Calculated properties

AlGePt₄Sc₂ in #38 by DFT-r2SCAN → unscreened Drude plasma energy 3.51 eV, lowest bare plasma energy over all polarisations 2.35 eV, lowest plasmon frequency 12.94 eV, solar absorptivity of the opaque material 49 %, T_lum (film thickness 10 nm) 22 %, width of the photon-energy range with hyperbolic dispersion 0.00 eV
Mo₂Ni₆Rh in #12 by DFT-r2SCAN → unscreened Drude plasma energy 3.39 eV, lowest bare plasma energy over all polarisations 2.96 eV, lowest plasmon frequency 23.38 eV, solar absorptivity of the opaque material 32 %, T_lum (film thickness 10 nm) 8 %, width of the photon-energy range with hyperbolic dispersion 0.00 eV